[MACE-MPA-0 (machine-learned potential)] Zr2Si3C5 [R3m]: cell volume V (hexagonal axes, 30 atoms) = 385.8 Å³
[HSEsol] Ni7SnAl4 intermetallic [P-3m1, No. 164]: cell volume V = 142.7 Å³, number of atoms in the cell = 12
[HSE06 hybrid DFT] NaCl-type yttrium monotelluride: cell volume V (Z = 4) = 230.4 Å³
[GGA-PBEsol] Cd2SeS [P-4m2, No. 115]: cell volume V = 105.9 Å³, number of formula units Z = 1, volume per atom = 26.47 Å³